DFT results

According to DFT-r2SCAN, Sc5AsS4 in Immm has a T_c assuming an effective Coulomb repulsion μ* of 0.10 of 5.1 K and a T_c assuming an effective Coulomb repulsion μ* of 0.16 of 2.3 K.

At the DFT-r2SCAN level, Ni12AlAgCu2 in P-1 (-1.5% biaxial strain in the (010) plane) shows an electronic DOS in a window of about ±0.4 eV centered on the Fermi energy of 0.931 states/eV per atom, a spin polarization P close to the Fermi level of -61.78 %, a maximum spin magnetic moment on a single atom of 0.684 μ_B, a strain energy E_s of 4.317 meV per atom and a mean in-plane stress (negative in compression) of -4.321 GPa.

According to DFT-r2SCAN, the (301) surface of Co8Pd in I4/mmm (ending in Co8Pd over Co8Pd) has a sphere-integrated magnetisation of the outermost cobalt atoms of 2.03 μ_B and a sphere-integrated magnetisation of the outermost palladium atoms of 0.31 μ_B.

At the r2SCAN+rVV10 level, Au6 Ba1 Bi2 in Immm, orthorhombic shows an interband part of Im ε(ω) at a photon energy of 3 eV of 13 and an interband part of Im ε(ω) at a photon energy of 5 eV of 5.4.

At the DFT-r2SCAN level, Al3 Co1 Ni12 in P4/mmm, tetragonal shows a crystal density of 8.05 g/cm³.

At the DFT-r2SCAN level, Ag1 Ir1 O4 Pd1 in Imma, orthorhombic shows an Ag-site V_zz of -7.37 ×10²¹ V/m².

At the r2SCAN+rVV10 level, C12H18N4O6U in P-1 shows a bulk/shear modulus ratio of 2.28, a speed of sound (longitudinal) of 3.18 km s⁻¹, a shear wave velocity of 1.67 km s⁻¹, an average sound speed v_avg of 1.87 km s⁻¹, a Debye temperature of 263 K and a minimal lattice thermal conductivity (k_min) of 0.81 W/m·K.

At the DFT-r2SCAN level, NbV5Ga6 in P2/m shows a volume per atom of 15 Å³/atom.

According to DFT-r2SCAN, Cl1 K4 Np1 O10 S2 in P2/c, monoclinic has a volume per atom of 18 Å³/atom.

At the DFT-r2SCAN level, LuU2N2Se3 in I4/mmm shows an E_f of -1.8 eV/atom.

At the DFT-r2SCAN level, ordered Ba0.25Sr0.75In in P4/mmm, tetragonal shows a hyperbolic bandwidth of 0.00 eV and an average interband ε₂ between 800 and 2500 nm of 25.

At the DFT-r2SCAN level, S6 Sn1 Ta3 in P63/mcm, hexagonal shows an interband part of Im ε(ω) at a photon energy of 3 eV of 8.6 and an interband part of Im ε(ω) at a photon energy of 5 eV of 12.

According to DFT-r2SCAN, Fe1 N1 O1 in I4/mmm, tetragonal (remark: may be too low, without LO-TO splitting) has an ω_max of 2041 1/cm.

At the r2SCAN+rVV10 shifted to the HSE06 gap level, RbCrP2Se6S in C2 shows a theoretical absorption onset relative to the band gap of 0.06 eV, a lowest photon energy with direct absorption coefficient α_dir ≥ 10 μm⁻¹ of 2.81 eV, an α at 589 nm (direct transitions only) of 0.00 per μm and a photovoltaic efficiency limit of a 0.5 μm film from direct optical transitions of 12.2 %.

At the r2SCAN+U level, ZnNiP4O12 in C2/c (at 300 K) shows a frequency below which phonons contribute 50% of κ_L of 56 1/cm.

At the DFT-r2SCAN level, DyIr3B2 in P6/mmm shows a volume per atom of 13 Å³/atom.

At the DFT-r2SCAN level, YPtAl2 in Pnma shows an average Bader charge of Y of 1.65 e, an average Bader charge of Pt of -4.03 e and an average Bader charge of Al of 1.19 e.

At the DFT-r2SCAN level, the Al 2p core level of Al1 Ba1 F1 Ge1 in P4/nmm, tetragonal (reference: aluminium, in space group 225) shows an E_B referred to the Fermi level of 72.87 eV, a core-electron binding energy shift (ΔCEBE) of 0.17 eV, an initial-state term of the binding energy shift ΔE_B of 0.10 eV and a final-state contribution to the core-level shift of 0.07 eV.

At the r2SCAN-L level, Ga1 Sb3 Zr2 in P-4m2, tetragonal (+1.2% shear strain between [100] and [001]) shows an electronic DOS in a window of about ±0.2 eV centered on the Fermi energy of 0.364 states/eV per atom, a strain energy E_s of 0.537 meV per atom and a τ_shear of 0.632 GPa.

At the r2SCAN with HSE06 band edges level, the oxygen vacancy in ordered Hf0.25Zr0.75O2 in I-42m, tetragonal (site 8i at 0.25 0.25 0.1) (remark: further charges may be stable) shows a charge-state transition level (2+/0) referenced to the VBM of 4.51 eV and a charge-state transition level (2+/0) under the CBM of 1.31 eV.

At the r2SCAN+U level, Ca2 Mn1 O6 Ta1 in P-1, triclinic shows an E_f of -3.1 eV/atom.

At the DFT-r2SCAN level, Ba2 La1 O6 Sb1 in R-3, rhombohedral shows a hole Fröhlich parameter α_h of 7.98 and a ⟨ħω_LO⟩ of 53 meV.

According to DFT-HSE06, PbZrO3 (lead zirconium oxide) in Pba2, orthorhombic has a theoretical smallest direct gap of 4.10 eV, a theoretical band gap including spin-orbit coupling of 3.84 eV and a theoretical minimum direct band gap with spin-orbit coupling of 3.84 eV.

According to TASK, SO2 (sulfur(IV) oxide) in Aea2, orthorhombic has a median energy of optical transitions of 11.06 eV.

At the DFT-r2SCAN level, a film of NiTi on HfSiO4 (remark: a learned potential made the glass) shows a work function of the metal surface exposed by separating the interface of 3.44 eV and an unrelaxed interfacial separation energy per unit area of 2.29 J m⁻².

At the DFT-r2SCAN level, O10 P3 Pb2 in Cm, monoclinic shows an a-axis lattice constant of 5.534 angstrom, a unit-cell edge length b of 14.80 angstrom, a c-axis lattice parameter of 4.910 angstrom, a crystal density of 5.567 g/cm³, a mean nearest-neighbor separation of 1.636 angstrom and a β (conventional cell) of 98.17 deg.

According to r2SCAN+rVV10, Mn2 P2 Sr1 in I4/mmm, tetragonal has a volume per atom of 19 Å³/atom.

According to DFT-r2SCAN, ZnTa27WSi8N40 in R3m has an E_f of -1.2 eV/atom.

At the DFT-r2SCAN level, KYbSiS4 in P21 shows a local spin moment on Yb of 0.71 μ_B.

At the Stillinger-Weber (force field) level, ordered Cd0.25Hg0.75Se0.25Te0.75 in R3m, rhombohedral (remark: without LO-TO splitting) shows a highest Γ-point phonon frequency of 217 1/cm.

At the r2SCAN+rVV10 level, K2LiGaSb2 in Ibam shows an energy separation between the two highest valence bands of 0.10 eV.

According to r2SCAN+U, Cu2CoF6 in C2/m has an E above hull of 69 meV per atom and a crystal density of 4.58 g/cm³.